First-principles data

When TaSeO5 in P1, no. 1 is calculated with r2SCAN, the conduction-band density-of-states effective mass is 2.3 mₑ, the effective density of states in the conduction band at 300 K is 8.8e+19 cm^-3, the energy of the next conduction band above the lowest one is 0.39 eV, the hole eff. mass is 7.5 mₑ, the valence-band density-of-states effective mass is 7.9 mₑ and the hole effective density of states (Nv) at 300 K is 5.6e+20 cm^-3.
When a Zn self-interstitial (Zn_i) in 6H-zinc monosulfide in P6_3mc, no. 186 is calculated with DD-RSH-CAM (remark: further charges may be stable), the E(2+/+) - E_VBM is 2.80 eV, the E_CBM - E(2+/+) is 1.31 eV, the E(+/0) - E_VBM is 3.09 eV and the E_CBM - E(+/0) is 1.02 eV.
We ran r2SCAN on Zr2FeNiIr2Al2 in P-4m2, no. 115 and found that its zirconium 4d density of states at the Fermi energy per eV per zirconium atom is 0.29, its iron 3d density of states at the Fermi energy per eV per iron atom is 0.68, its nickel 3d density of states at the Fermi energy per eV per nickel atom is 0.66, its iridium 5d density of states at the Fermi energy per eV per iridium atom is 0.30 and its aluminum 3p density of states at the Fermi energy per eV per aluminum atom is 0.22.
When Co5Al2Ga4 in Imm2, no. 44 is calculated with r2SCAN, the cell volume per atom is 12.2 Å³ per atom.
When AgAuZn in P-6m2, no. 187 is calculated with r2SCAN, the electric field gradient V_zz at Ag is -2.55 ×10²¹ V/m², the η_Q(Ag) is 0.00, the electric field gradient V_zz at Zn is 6.53 ×10²¹ V/m², the η_Q(Zn) is 0.00, the modulus of the zinc nuclear quadrupole coupling e²Qq/h is 19.3 MHz and the highest zero-field quadrupole resonance frequency of the Zn nuclei is 5.78 MHz.
When a neutral Ti antisite on the Si site (TiSi) in TiPd5Si in P4/mmm, no. 123 (28-atom cell) is calculated with PBEsol, the electronic density of states near the Fermi level (within about 0.4 eV) is 0.371 states/eV per atom.
When a freestanding sheet of CuClI in C2/m, no. 12 (2 layers) is calculated with r²SCAN+D3(BJ), the cleaving energy is 0.31 J/m².
We ran r2SCAN on Ba2Zn3Si in Fmmm, no. 69 and found that its abs. cross section per particle volume (small sphere in water, 400–700 nm) is 25 μm²/μm³ and its abs. cross section per particle volume (small sphere in water, 700–1350 nm) is 7.2 μm²/μm³.